formula & space group & functional & maximum absolute local magnetic moment on Gd (atomic-sphere integration) [Bohr magnetons] & maximum absolute local magnetic moment on W (atomic-sphere integration) [Bohr magnetons] \\
\hline
NaGd$_{2}$WO$_{6}$ & C2/m, monoclinic & HSE06 & 6.87 & 0.41 \\